Pd$_{2}$InAl [P4/mmm, No. 123]
functional: r2SCAN
magnetic moment: 0.00 μB per formula unit

MnFePtPd [Imm2, No. 44]
functional: HSE06
remark: doubtful: it relaxed to a cell whose proportions differ from the given one's by over 8%
total spin moment: 0.00 μB/formula unit

RbCrTeS [Cm, No. 8]
functional: PBEsol
remark: another spin order may be lower
net magnetic moment: 3.0 μB/formula unit

CoNi$_{6}$AgAl$_{8}$ [Cmmm, No. 65]
functional: PBEsol+SOC
magnetic moment per formula unit: 0.34 μB

MgVPCl [P4/mmm]
functional: r2SCAN+rVV10
total magnetic moment per formula unit: 0.00 μB

Ca2CrO4 [Pna21]
functional: r2SCAN+U
remark: the magnetic order is undecided
total magnetic moment: 0.00 μB per formula unit

Ca$_{3}$Ga [Pm$\bar{3}$m, No. 221]
functional: r2SCAN
net moment m per formula unit: 0.8 μB

Ba2CrNbO6 [Fm-3m]
functional: HISS
remark: not the ground state
magnetic moment: 3.0 μB per formula unit

CuMn2PN4 [I-42m]
functional: r2SCAN
net moment: 8.0 μB/formula unit

PdCo$_{3}$ [P$\bar{6}$m2, No. 187]
functional: SCAN
magnetic moment: 5.75 μB per formula unit

siderite (FeCO$_{3}$)
functional: PBE
remark: not the ground state
total magnetic moment: 0.00 μB per formula unit

MnPtBr$_{6}$ [R$\bar{3}$, No. 148]
functional: r2SCAN
remark: not the ground state
magnetic moment per formula unit: 5.00 μB

AlSbO$_{4}$ [I4$_{1}$md, No. 109]
functional: r2SCAN+rVV10
total spin moment: 0.00 μB per formula unit

CsAgCl$_{3}$ [I4/mcm, No. 140]
functional: r2SCAN+rVV10
magnetic moment: 0.00 μB per formula unit

Mg$_{3}$MnPd$_{6}$ [P2$_{1}$/m, No. 11]
functional: r2SCAN
net moment: 0.00 μB/formula unit

Ti3PdZn2 [P4/mmm]
functional: r2SCAN+rVV10
remark: the magnetic order is undecided
net magnetic moment: 0.00 μB/formula unit

LaPtSb$_{3}$ [Pbcm, No. 57]
functional: r2SCAN
net moment m per formula unit: 0.00 μB

Ta$_{2}$WRe [Cmmm, No. 65]
functional: r2SCAN
total spin moment: 0.00 μB/formula unit

BeHgTe₂ [I4̄2d]
functional: r2SCAN+rVV10
magnetic moment per formula unit: 0.00 μB

SnSe [R$\bar{3}$m, No. 166]
functional: vdW-DF-cx
net magnetic moment: 0.00 μB per formula unit

zincblende RuN
functional: r2SCAN
magnetic moment: 0.00 μB/formula unit

Mn$_{3}$CoSi [P2$_{1}$3, No. 198]
functional: r2SCAN+rVV10
remark: the magnetic order is undecided
total magnetic moment: 3.38 μB/formula unit

V2(PO4)3 [R-3]
functional: r2SCAN+U
remark: the magnetic order is undecided
net magnetic moment: 1.00 μB per formula unit

SnO$_{2}$ [P321, No. 150]
functional: r2SCAN+rVV10
magnetic moment: 0.00 μB/formula unit

Hf2TaN4 [Fd-3m]
functional: r2SCAN
total spin moment: 0.00 μB/formula unit

Rb4ZrO4 [P-421c]
functional: r2SCAN
net magnetic moment: 0.00 μB/formula unit

chalcopyrite BeGeAs$_{2}$
functional: r2SCAN+rVV10
total magnetic moment: 0.00 μB per formula unit

SrTaS$_{3}$ [Pnma, No. 62]
functional: r2SCAN
magnetic moment: 0.00 μB/formula unit

PdHf$_{2}$O$_{6}$ [P321, No. 150]
functional: r2SCAN+rVV10
net moment m per formula unit: 0.00 μB

Sc4Co3Ga [P4/mmm]
functional: LDA (VWN)
magnetic moment: 0.00 μB/formula unit

Ba2Cu3RhF12 [R-3m]
functional: r2SCAN+U
total magnetic moment: 2.00 μB per formula unit

HfRh2Pt8 [C2/m]
functional: r2SCAN
magnetic moment: 2.24 μB/formula unit